DFT results

WC predicts that substitutional S on the N site in Ti<sub>3</sub>FeN [Cmcm] (site fraction 1/6) has a density of electronic states g(E) within roughly 0.4 eV on either side of the Fermi level of 0.727 states/eV per atom.
GGA-PBEsol predicts that Ag<sub>12</sub>Sn<sub>2</sub>BiPb [I4/mmm] has a density of electronic states g(E) within roughly 0.4 eV on either side of the Fermi level of 0.292 states/eV per atom.
r²SCAN gives Ag substituting for Mo in MoAl5 [R-3c] (12.5% Ag) a density of electronic states g(E) within roughly 0.4 eV on either side of the Fermi level of 0.291 states/eV per atom.
r2SCAN+D3(BJ)+SOC gives ZrVTe<sub>4</sub> [P-3m1] (SL with (m, n) = (1, 1)) a density of electronic states g(E) within roughly 0.4 eV on either side of the Fermi level of 0.571 states/eV per atom, a maximum local spin moment of 1.758 μ_B and a largest magnitude of the atomic orbital moment μ<sub>L</sub> of 0.073 μ_B.
r²SCAN gives Cd<sub>3</sub>Ag<sub>2</sub>Zn<sub>2</sub>P<sub>4</sub> [P-3m1] a density of electronic states g(E) within roughly 0.4 eV on either side of the Fermi level of 0.214 states/eV per atom.
r2SCAN+D3(BJ) predicts that NbS2 [P63/mmc] has a density of electronic states g(E) within roughly 0.4 eV on either side of the Fermi level of 0.577 states/eV per atom.
r2SCAN+SOC gives Y<sub>4</sub>AuCu<sub>2</sub>Zn [R-3m] a density of electronic states g(E) within roughly 0.4 eV on either side of the Fermi level of 0.633 states/eV per atom.
HISS predicts that substitutional Hf on the Zr site in MgZrPd [P31m] (site fraction 1/9) has a density of electronic states g(E) within roughly 0.4 eV on either side of the Fermi level of 0.635 states/eV per atom.